Simulation summary

According to r²SCAN+rVV10, C18H54B2P2Si4 (space group P-1) has an electron occupation of the 3p subshell per silicon atom of 1.9, an electron occupation of the 2p subshell per boron atom of 2.8, an occupied B 2p band center relative to the valence band maximum of -1.03 eV, an electron occupation of the 2p subshell per carbon atom of 3.6, an occupied C 2p band center relative to the valence band maximum of -3.33 eV and an electron occupation of the 3p subshell per phosphorus atom of 2.7.
At the r²SCAN level, Al4Co5Nb (space group P4/mmm) shows an electron occupation of the 4d subshell per niobium atom of 4.3, a normalized first moment of the occupied Nb 4d projected density of states about E_F of -2.49 eV, an electron occupation of the 3d subshell per cobalt atom of 8.0, a normalized first moment of the occupied Co 3d projected density of states about E_F of -2.11 eV, an electron occupation of the 3p subshell per aluminum atom of 2.4 and a normalized first moment of the occupied Al 3p projected density of states about E_F of -4.32 eV.
At the r²SCAN level, F2O2Rb2 (space group P2_1/c) shows an electron occupation of the 4p subshell per rubidium atom of 6.0, an occupied Rb 4p band center relative to the valence band maximum of -7.59 eV, an electron occupation of the 2p subshell per oxygen atom of 3.7, an occupied O 2p band center relative to the valence band maximum of -5.80 eV, an electron occupation of the 2p subshell per fluorine atom of 5.9 and an occupied F 2p band center relative to the valence band maximum of -0.31 eV.
At the r²SCAN+rVV10 level, N4PtSr8 (space group R-3m) shows an electron occupation of the 5d subshell per platinum atom of 9.6, a normalized first moment of the occupied Pt 5d projected density of states about E_F of -2.21 eV, an electron occupation of the 2p subshell per nitrogen atom of 4.8 and a normalized first moment of the occupied N 2p projected density of states about E_F of -1.26 eV.
At the r²SCAN level, Zr5RuSb2 (space group I4/mcm) shows an electron occupation of the 4d subshell per zirconium atom of 3.1, a normalized first moment of the occupied Zr 4d projected density of states about E_F of -1.89 eV, an electron occupation of the 4d subshell per ruthenium atom of 7.2, a normalized first moment of the occupied Ru 4d projected density of states about E_F of -2.63 eV, an electron occupation of the 5s subshell per antimony atom of 1.5 and a normalized first moment of the occupied Sb 5s projected density of states about E_F of -10.29 eV.
At the r²SCAN level, Ba3Ga2Zn2 (space group C2/m) shows an electron occupation of the 4p subshell per gallium atom of 3.1 and a normalized first moment of the occupied Ga 4p projected density of states about E_F of -1.53 eV.
According to r²SCAN+U, CCeNa2O7P (space group P2_1/m) has an electron occupation of the 5d subshell per cerium atom of 1.1, an occupied Ce 5d band center relative to the valence band maximum of -5.52 eV, an electron occupation of the 4f subshell per cerium atom of 1.2, an occupied Ce 4f band center relative to the valence band maximum of -0.32 eV, an electron occupation of the 2p subshell per carbon atom of 1.4 and an occupied C 2p band center relative to the valence band maximum of -7.43 eV.
According to r²SCAN, O6Pt2Rb2Zn (space group C2/m) has an electron occupation of the 2p subshell per oxygen atom of 5.0 and an occupied O 2p band center relative to the valence band maximum of -3.19 eV.